Computed values

When monoclinic Y5CuSe4 (yttrium copper selenide) (C2/m, #12) is calculated with r2SCAN, the electrons per atom (filled shells, Y 4d) is 2.1, the electrons per atom (filled shells, Cu 3d) is 9.6, the band centre from the Fermi level (filled shells, Cu 3d) is -3.35 eV, the electrons per atom (filled shells, Se 4p) is 4.6 and the band centre from the Fermi level (filled shells, Se 4p) is -4.85 eV.
When Sr5Np5O19 (P1) is calculated with r2SCAN+U, the electrons per atom (filled shells, Np 6d) is 1.6, the band centre from the valence band top (filled shells, Np 6d) is -3.88 eV, the electrons per atom (filled shells, Np 5f) is 3.6, the band centre from the valence band top (filled shells, Np 5f) is -1.82 eV, the electrons per atom (filled shells, O 2p) is 4.7 and the band centre from the valence band top (filled shells, O 2p) is -2.80 eV.
When HfZrO4 (I41/a) is calculated with r2SCAN, the electrons per atom (filled shells, Hf 5d) is 1.6, the band centre from the valence band top (filled shells, Hf 5d) is -3.17 eV, the electrons per atom (filled shells, Zr 4d) is 1.7, the band centre from the valence band top (filled shells, Zr 4d) is -3.12 eV, the electrons per atom (filled shells, O 2p) is 4.9 and the band centre from the valence band top (filled shells, O 2p) is -2.14 eV.
When Sc5ZrSb6 (C2/m) is calculated with r2SCAN+rVV10, the electrons per atom (filled shells, Sc 3d) is 1.8, the band centre from the Fermi level (filled shells, Sc 3d) is -2.47 eV, the electrons per atom (filled shells, Zr 4d) is 3.0, the band centre from the Fermi level (filled shells, Zr 4d) is -2.81 eV, the electrons per atom (filled shells, Sb 5s) is 1.6 and the band centre from the Fermi level (filled shells, Sb 5s) is -9.72 eV.
We ran r2SCAN on orthorhombic Ba-Pt-Ga compound Ba2Pt9Ga16 (Immm, #71) and found that its electrons per atom (filled shells, Ga 4p) is 2.1 and its band centre from the Fermi level (filled shells, Ga 4p) is -4.01 eV.
We ran r2SCAN on tetragonal Ba8O24Sb4Zr3 (I4/mmm, #139) and found that its electrons per atom (filled shells, Sb 5p) is 1.1, its band centre from the valence band top (filled shells, Sb 5p) is -4.29 eV, its electrons per atom (filled shells, O 2p) is 5.1 and its band centre from the valence band top (filled shells, O 2p) is -1.84 eV.
When triclinic C7H7NO5U (P-1, #2) is calculated with r2SCAN+rVV10, the electrons per atom (filled shells, U 5f) is 2.6, the band centre from the valence band top (filled shells, U 5f) is -1.89 eV, the electrons per atom (filled shells, C 2p) is 2.7, the band centre from the valence band top (filled shells, C 2p) is -4.61 eV, the electrons per atom (filled shells, O 2p) is 4.6 and the band centre from the valence band top (filled shells, O 2p) is -2.85 eV.
When trigonal Mg-Hf-In compound Mg4HfIn7 (P-3m1, #164) is calculated with r2SCAN, the electrons per atom (filled shells, Hf 5d) is 3.1, the band centre from the Fermi level (filled shells, Hf 5d) is -1.54 eV, the electrons per atom (filled shells, In 5s) is 1.3, the band centre from the Fermi level (filled shells, In 5s) is -5.10 eV, the electrons per atom (filled shells, In 5p) is 2.3 and the band centre from the Fermi level (filled shells, In 5p) is -3.23 eV.
When SnBi (P4/nmm) is calculated with r2SCAN+rVV10, the electrons per atom (filled shells, Sn 5s) is 1.7, the band centre from the Fermi level (filled shells, Sn 5s) is -6.72 eV, the electrons per atom (filled shells, Sn 5p) is 2.2, the band centre from the Fermi level (filled shells, Sn 5p) is -3.19 eV, the electrons per atom (filled shells, Bi 6s) is 1.8 and the band centre from the Fermi level (filled shells, Bi 6s) is -10.87 eV.
When tetragonal BrCl3GeTl2 (I4mm, #107) is calculated with r2SCAN+rVV10, the electrons per atom (filled shells, Tl 6s) is 2.0, the band centre from the valence band top (filled shells, Tl 6s) is -5.14 eV, the electrons per atom (filled shells, Tl 6p) is 0.7, the electrons per atom (filled shells, Ge 4s) is 1.9, the band centre from the valence band top (filled shells, Ge 4s) is -6.84 eV and the electrons per atom (filled shells, Ge 4p) is 1.6.
We ran r2SCAN+rVV10 on Al2GeBr8 (C2/m) and found that its electrons per atom (filled shells, Al 3p) is 1.6, its electrons per atom (filled shells, Ge 4s) is 2.0, its band centre from the valence band top (filled shells, Ge 4s) is -5.90 eV, its electrons per atom (filled shells, Ge 4p) is 1.6, its electrons per atom (filled shells, Br 4p) is 5.3 and its band centre from the valence band top (filled shells, Br 4p) is -1.94 eV.
When tetragonal Y-Ti-Au-Al compound Y2TiAu3Al4 (P-4m2, #115) is calculated with r2SCAN, the electrons per atom (filled shells, Al 3p) is 2.5 and the band centre from the Fermi level (filled shells, Al 3p) is -2.95 eV.
When tetragonal Ca-Cu-Zn-Ga compound Ca2Cu4Zn3Ga (P-4m2, #115) is calculated with r2SCAN, the electrons per atom (filled shells, Cu 3d) is 9.8, the band centre from the Fermi level (filled shells, Cu 3d) is -3.17 eV, the electrons per atom (filled shells, Zn 3d) is 10, the band centre from the Fermi level (filled shells, Zn 3d) is -7.44 eV, the electrons per atom (filled shells, Ga 4s) is 1.6 and the band centre from the Fermi level (filled shells, Ga 4s) is -6.29 eV.
We ran r2SCAN+rVV10 on La2MgN2I2 (I4/mmm) and found that its electrons per atom (filled shells, La 5d) is 1.5, its band centre from the valence band top (filled shells, La 5d) is -2.93 eV, its electrons per atom (filled shells, La 4f) is 0.2, its band centre from the valence band top (filled shells, La 4f) is -1.93 eV, its electrons per atom (filled shells, N 2p) is 4.3 and its band centre from the valence band top (filled shells, N 2p) is -1.95 eV.
We ran r2SCAN on orthorhombic AsAu14Sb (Amm2, #38) and found that its electrons per atom (filled shells, Au 5d) is 9.8, its band centre from the Fermi level (filled shells, Au 5d) is -4.30 eV, its electrons per atom (filled shells, Sb 5s) is 1.9, its band centre from the Fermi level (filled shells, Sb 5s) is -9.29 eV, its electrons per atom (filled shells, Sb 5p) is 3.3 and its band centre from the Fermi level (filled shells, Sb 5p) is -4.55 eV.
We ran r2SCAN on tetragonal Ba-Pd-Pt-Ga compound Ba2PdPt4Ga3 (P-4m2, #115) and found that its electrons per atom (filled shells, Ba 5p) is 5.9, its band centre from the Fermi level (filled shells, Ba 5p) is -13.16 eV, its electrons per atom (filled shells, Pd 4d) is 9.4, its band centre from the Fermi level (filled shells, Pd 4d) is -2.41 eV, its electrons per atom (filled shells, Pt 5d) is 9.1 and its band centre from the Fermi level (filled shells, Pt 5d) is -3.20 eV.
When rhombohedral cesium germanium iodide is calculated with r2SCAN+rVV10, the electrons per atom (filled shells, Cs 5p) is 6.0, the band centre from the valence band top (filled shells, Cs 5p) is -8.79 eV, the electrons per atom (filled shells, Ge 4s) is 1.9, the band centre from the valence band top (filled shells, Ge 4s) is -7.44 eV, the electrons per atom (filled shells, Ge 4p) is 2.0 and the electrons per atom (filled shells, I 5p) is 5.3.
We ran r2SCAN on monoclinic Lu3CmS6 (P21/m, #11) and found that its electrons per atom (filled shells, S 3p) is 4.7 and its band centre from the valence band top (filled shells, S 3p) is -2.40 eV.
We ran r2SCAN on orthorhombic Y-Rh-Ga compound Y2Rh3Ga9 (Cmcm, #63) and found that its electrons per atom (filled shells, Ga 4p) is 2.1 and its band centre from the Fermi level (filled shells, Ga 4p) is -3.68 eV.
We ran r2SCAN+rVV10 on triclinic C24H16HgMn2N4S6Sb2 (P-1, #2) and found that its electrons per atom (filled shells, N 2p) is 3.3, its band centre from the valence band top (filled shells, N 2p) is -5.65 eV, its electrons per atom (filled shells, H 1s) is 0.6, its band centre from the valence band top (filled shells, H 1s) is -7.28 eV, its electrons per atom (filled shells, Mn 3d) is 5.3 and its band centre from the valence band top (filled shells, Mn 3d) is -2.30 eV.
When Sc3CuGa2 (P-3m1) is calculated with r2SCAN, the electrons per atom (filled shells, Sc 3d) is 1.9, the band centre from the Fermi level (filled shells, Sc 3d) is -1.91 eV, the electrons per atom (filled shells, Cu 3d) is 9.7, the band centre from the Fermi level (filled shells, Cu 3d) is -3.21 eV, the electrons per atom (filled shells, Ga 4s) is 1.2 and the band centre from the Fermi level (filled shells, Ga 4s) is -6.69 eV.
We ran r2SCAN on tetragonal SrRhPtSi2 (strontium rhodium platinum silicide) (I-4m2, #119) and found that its electrons per atom (filled shells, Rh 4d) is 8.5, its band centre from the Fermi level (filled shells, Rh 4d) is -3.32 eV, its electrons per atom (filled shells, Pt 5d) is 9.0, its band centre from the Fermi level (filled shells, Pt 5d) is -4.65 eV, its electrons per atom (filled shells, Si 3p) is 3.0 and its band centre from the Fermi level (filled shells, Si 3p) is -3.91 eV.
When orthorhombic Sc-Ni-Cu-Ga compound Sc2NiCuGa4 (Amm2, #38) is calculated with r2SCAN, the electrons per atom (filled shells, Sc 3d) is 1.9, the band centre from the Fermi level (filled shells, Sc 3d) is -2.14 eV, the electrons per atom (filled shells, Ni 3d) is 8.8, the band centre from the Fermi level (filled shells, Ni 3d) is -2.22 eV, the electrons per atom (filled shells, Cu 3d) is 9.6 and the band centre from the Fermi level (filled shells, Cu 3d) is -3.96 eV.
We ran r2SCAN+U+rVV10 on monoclinic F3FeH9N3 (P21/c, #14) and found that its electrons per atom (filled shells, Fe 3d) is 5.6, its band centre from the valence band top (filled shells, Fe 3d) is -5.70 eV, its electrons per atom (filled shells, N 2p) is 4.4, its band centre from the valence band top (filled shells, N 2p) is -4.75 eV, its electrons per atom (filled shells, H 1s) is 0.4 and its band centre from the valence band top (filled shells, H 1s) is -6.17 eV.
We ran r2SCAN on double perovskite MoO6Sr2Zn (I4/m, #87) and found that its electrons per atom (filled shells, Zn 3d) is 9.9, its band centre from the valence band top (filled shells, Zn 3d) is -4.13 eV, its electrons per atom (filled shells, Mo 4d) is 3.4, its band centre from the valence band top (filled shells, Mo 4d) is -4.39 eV, its electrons per atom (filled shells, O 2p) is 5.1 and its band centre from the valence band top (filled shells, O 2p) is -2.25 eV.
When rhombohedral La7RhCl12 (lanthanum rhodium chloride) (R-3, #148) is calculated with r2SCAN+rVV10, the electrons per atom (filled shells, Cl 3p) is 5.4 and the band centre from the valence band top (filled shells, Cl 3p) is -6.08 eV.
When trigonal I7Nb3Te (P3m1, #156) is calculated with r2SCAN+rVV10, the electrons per atom (filled shells, I 5p) is 5.1 and the band centre from the valence band top (filled shells, I 5p) is -2.97 eV.
When orthorhombic V-Ru-Pt compound V3Ru3Pt2 (Pmmm, #47) is calculated with r2SCAN, the electrons per atom (filled shells, V 3d) is 3.8, the band centre from the Fermi level (filled shells, V 3d) is -2.20 eV, the electrons per atom (filled shells, Ru 4d) is 7.3, the band centre from the Fermi level (filled shells, Ru 4d) is -2.89 eV, the electrons per atom (filled shells, Pt 5d) is 8.8 and the band centre from the Fermi level (filled shells, Pt 5d) is -4.40 eV.
We ran r2SCAN on tetragonal Sr-Rh-Zn-Sn compound Sr2RhZn3Sn4 (P-4m2, #115) and found that its electrons per atom (filled shells, Rh 4d) is 8.7, its band centre from the Fermi level (filled shells, Rh 4d) is -1.99 eV, its electrons per atom (filled shells, Zn 3d) is 10, its band centre from the Fermi level (filled shells, Zn 3d) is -7.78 eV, its electrons per atom (filled shells, Sn 5s) is 1.6 and its band centre from the Fermi level (filled shells, Sn 5s) is -7.54 eV.
When hexagonal Nd-Au-Sn compound NdAuSn (P63/mmc, #194) is calculated with r2SCAN, the electrons per atom (filled shells, Nd 5d) is 2.1, the band centre from the Fermi level (filled shells, Nd 5d) is -2.58 eV, the electrons per atom (filled shells, Au 5d) is 9.6, the band centre from the Fermi level (filled shells, Au 5d) is -5.17 eV, the electrons per atom (filled shells, Sn 5s) is 1.4 and the band centre from the Fermi level (filled shells, Sn 5s) is -7.95 eV.
When monoclinic Hf3NiPd3As4 (hafnium nickel palladium arsenide) (Pm, #6) is calculated with r2SCAN, the electrons per atom (filled shells, Hf 5d) is 3.1, the band centre from the Fermi level (filled shells, Hf 5d) is -3.29 eV, the electrons per atom (filled shells, Ni 3d) is 8.9, the band centre from the Fermi level (filled shells, Ni 3d) is -2.08 eV, the electrons per atom (filled shells, Pd 4d) is 9.2 and the band centre from the Fermi level (filled shells, Pd 4d) is -3.82 eV.
When triclinic C13H11Cl2NO4 (P-1, #2) is calculated with r2SCAN+rVV10, the electrons per atom (filled shells, C 2p) is 2.6, the band centre from the valence band top (filled shells, C 2p) is -5.66 eV, the electrons per atom (filled shells, H 1s) is 0.6, the band centre from the valence band top (filled shells, H 1s) is -6.14 eV, the electrons per atom (filled shells, O 2p) is 4.6 and the band centre from the valence band top (filled shells, O 2p) is -4.24 eV.